According to r²SCAN, MgNiAl$_3$ [Pnma] has an energy above hull (E$_{hull}$) of 35 meV per atom, an atomization energy per atom of 3.73 eV/atom, a D(E$_F$) of 0.28 per eV per atom, an unenhanced Sommerfeld coefficient γ of 3.30 mJ/(mol K²) and a mass density of 3.36 g/cm^3.
At the r²SCAN level, ZnPd$_2$AuO$_6$ [Cmmm] shows an energy above hull (E$_{hull}$) of 34 meV per atom, an atomization energy per atom of 3.65 eV/atom, a D(E$_F$) of 0.12 per eV per atom, an unenhanced Sommerfeld coefficient γ of 2.8 mJ/(mol K²), a mass density of 8.31 g/cm^3 and a ΔE$_f$ with SOC of -0.647 eV/atom.